Simulation summary

BaTa2O6 (space group P-31m) | r2SCAN meta-GGA | static ε_r: 15.4; vs lab value: BaTa2O6 (phase not stated): static permittivity 22 (film, sputtered)
BeCdSe2 (space group Cm), -2.25% biaxial strain parallel to (010), zero out-of-plane strain | r2SCAN meta-GGA | static ε_r: 9.1
BaSrHf2O6 (space group R3), sheared by +2.25% between the [0001] and [11-20] axes | r2SCAN meta-GGA | static ε_r: 13.2
calcium ferrite-type MgAl2O4 (space group Pnma) | r2SCAN meta-GGA | static ε_r: 14.9; vs lab value: MgAl2O4 (spinel, Fd-3m): static permittivity 8.6
RbKBaSrI6 (space group R3) | r2SCAN meta-GGA | static ε_r: 5.8
Li2CaMgCl6 (space group R3) | DFT (PBEsol) | static ε_r: 8.5
Hf3ZrO8 (space group Pm) | r2SCAN meta-GGA | static ε_r: 26.7
BiTe2 (space group C2/m) | r2SCAN and r2SCAN+rVV10 | static ε_r: 57.0